Ca2F8GeSn in P4mm / DFT (LDA) / cell volume (12 atoms): 156.8 Å³
HfTe2 in P-3m1 / r²SCAN+rVV10 / cell volume (Z = 1): 92.77 Å³
Al2MgSrZn2 in P-3m1 / DFT-r2SCAN / unit-cell volume (6 atoms): 128.0 Å³ / volume per atom: 21.33 Å³
CoLa2MnO6 in C2/m / r²SCAN+U / cell volume V: 235.8 Å³ / number of formula units Z: 2
I6Pb2Zn in P3m1 / rev-vdW-DF2 / volume of the conventional unit cell: 347.3 Å³ / number of atoms in the cell: 9
NbAuZn2 in Cmmm / r²SCAN+SOC / unit-cell volume (Z = 2): 125.8 Å³
Nd2Pt3Ni4In16 in Cmmm / DFT-PBE / conventional cell volume: 1088 Å³ / number of atoms in the cell: 50
AlB2P3 in Cc / DFT-r2SCAN / unit cell volume (Z = 4): 343.9 Å³
CoGe2 in P4_2/mnm / DFT-HSE06 / cell volume V (6 atoms): 97.46 Å³ / volume per atom: 16.24 Å³
Ge2Si in P3m1 / WC / conventional cell volume: 131.5 Å³ / number of formula units Z: 2 / volume per atom: 21.92 Å³
Ag2CdI4 in I-42m / HISS / unit cell volume (14 atoms): 550.4 Å³
Al3BN2P2 in P3m1 / LAK / unit cell volume (Z = 1): 106.0 Å³
Ga3NiPt2Ti3 in P-62m / PET-OMat-S (machine-learned potential) / unit cell volume: 137.2 Å³ / number of formula units Z: 1 / volume per atom: 15.25 Å³
InMo3Te3 in P63/m / DFT-r2SCAN / volume of the conventional unit cell: 367.2 Å³ / number of formula units Z: 2
BrF6Rb in R-3 / SevenNet-l3i5 (machine-learned potential) / unit cell volume (hexagonal axes, Z = 3): 403.5 Å³
Mg2SeS in P63mc / DFT-PBEsol / unit cell volume: 194.1 Å³ / number of formula units Z: 2
Ga4GeV2 in P4/mbm / r²SCAN+rVV10 / volume of the unit cell (14 atoms): 213.2 Å³ / volume per atom: 15.23 Å³
Ge2MoZr2 in P4/mbm / PET-OMat-S (machine-learned potential) / unit cell volume (10 atoms): 180.3 Å³ / volume per atom: 18.03 Å³
Pd2Si in P-62m / optB86b-vdW / volume of the conventional unit cell: 127.7 Å³ / number of atoms in the cell: 9 / volume per atom: 14.19 Å³
Ge2N8SiSn3 in C2/m / DFT-PBEsol / unit cell volume: 315.5 Å³ / number of formula units Z: 2 / volume per atom: 11.27 Å³
CaPd2Zn2 in Fmmm / SOGGA11 / volume of the conventional unit cell: 403.3 Å³ / number of atoms in the cell: 20
Ga5IrZr in P4/mmm / DFT-PBEsol / conventional cell volume: 118.1 Å³ / number of formula units Z: 1
wurtz-kesterite Ag2S4SiZn / DFT-r2SCAN / unit cell volume: 333.5 Å³ / number of formula units Z: 2
C2MoSiTi2 in P3m1 / PET-MAD-S 1.6 (machine-learned potential) / unit cell volume (Z = 2): 144.1 Å³
AsCrLi4O6 in C2 / r²SCAN+U / volume of the unit cell (24 atoms): 203.0 Å³
SSe3Sn2 in Cm / PET-OMat-S+D3(BJ) (machine-learned potential) / unit-cell volume: 601.2 Å³ / number of formula units Z: 4 / volume per atom: 25.05 Å³
Ni4SiV3 in Pm / DFT-PBEsol / cell volume: 91.38 Å³ / number of atoms in the cell: 8 / volume per atom: 11.42 Å³
AlAs2Ga2InP2 in Cm / DFT-HSE06 / cell volume: 366.5 Å³ / number of formula units Z: 2
Na2O3Zr in C2/m / DFT-r2SCAN / unit cell volume (24 atoms): 297.8 Å³
In2NiPd in P4/mmm / vdW-DF2 / unit cell volume: 75.89 Å³ / number of formula units Z: 1
MoSeTe in R3m / MACE-MPA-0+D3(BJ) (machine-learned potential) / cell volume V (hexagonal axes, Z = 3): 199.0 Å³
CoO6RuSr2 in C2/m / SevenNet-0 (machine-learned potential) / volume of the unit cell (20 atoms): 249.4 Å³